Computed values

CaMg2Pd2 in I4/mmm
functional: r2SCAN
field gradient Vzz (Ca): 2.18 ×10²¹ V/m²
field gradient's asymmetry (Ca): 0.00
quadrupole coupling size (Ca): 2.15 MHz
highest NQR line (Ca): 0.461 MHz
field gradient Vzz (Mg): 0.22 ×10²¹ V/m²
field gradient's asymmetry (Mg): 0.00

C14H9Cl2NO5 in P-1, triclinic
functional: r²SCAN+rVV10
field gradient Vzz (N): -2.19 ×10²¹ V/m²
field gradient's asymmetry (N): 0.25
quadrupole coupling size (N): 1.08 MHz
highest NQR line (N): 0.881 MHz

Sr3YB3O9 in R-3, rhombohedral
functional: r2SCAN
field gradient Vzz (Sr): 3.65 ×10²¹ V/m²
field gradient's asymmetry (Sr): 0.56
quadrupole coupling size (Sr): 26.9 MHz
highest NQR line (Sr): 4.37 MHz
field gradient Vzz (B): 2.70 ×10²¹ V/m²
field gradient's asymmetry (B): 0.17

TaNbRhPt in Pmmm
functional: r2SCAN
field gradient Vzz (Nb): -0.78 ×10²¹ V/m²

MnPdAu2 in P4/mmm
functional: r2SCAN
field gradient Vzz (Mn): 0.84 ×10²¹ V/m²
field gradient's asymmetry (Mn): 0.00
quadrupole coupling size (Mn): 6.71 MHz
highest NQR line (Mn): 2.01 MHz
field gradient Vzz (Pd): -3.49 ×10²¹ V/m²
field gradient's asymmetry (Pd): 0.00

FeB4 in P63/mmc, hexagonal
functional: r2SCAN
field gradient Vzz (Fe): -2.95 ×10²¹ V/m²
field gradient's asymmetry (Fe): 0.00

BaCuAgAs2 in I-4m2
functional: r2SCAN
field gradient Vzz (Ba): 0.80 ×10²¹ V/m²
field gradient's asymmetry (Ba): 0.00
quadrupole coupling size (Ba): 4.57 MHz
highest NQR line (Ba): 2.29 MHz
field gradient Vzz (Cu): 0.18 ×10²¹ V/m²
field gradient's asymmetry (Cu): 0.00

Np2NaCl8 in C2/m, monoclinic
functional: r²SCAN+U
field gradient Vzz (Na): -0.95 ×10²¹ V/m²
field gradient's asymmetry (Na): 0.56
quadrupole coupling size (Na): 2.39 MHz
highest NQR line (Na): 1.26 MHz